DFT results

Q: What does MACE-MPA-0 (machine-learned potential) give for tetragonal FePt4Ni4 (space group I4/mmm, #139)?
A: The unit cell volume is 239.5 Å³ and the number of atoms in the cell is 18.

Q: What does BEEF-vdW give for monoclinic Cs2CaCd2S4 (space group C2/m, #12)?
A: The unit cell volume is 551.3 Å³, the number of atoms in the cell is 18 and the volume per atom is 30.63 Å³.